DFT results

Task: estimate the DFT (LDA) result for K2CdZnP2 [P-6m2].
Answer: unit cell volume 145.1 Å³ and number of atoms in the cell 6

Q: What does DFT-PBEsol give for NbSnO4 [Cmmm]?
A: The unit cell volume (12 atoms) is 145.4 Å³.

Q: What does DFT-PBEsol give for TaVC2 [Imm2]?
A: The unit cell volume (Z = 2) is 82.32 Å³.

Task: estimate the DFT-PBEsol result for SrCdO2 [P3121].
Answer: unit cell volume 211.1 Å³ and number of atoms in the cell 12